Simulation summary

With r2SCAN+U, we obtain for CsMnSn3O8 (space group #1) an abs(C_Q) for Mn of 19.5 MHz and a highest nuclear quadrupole resonance frequency of manganese of 5.28 MHz.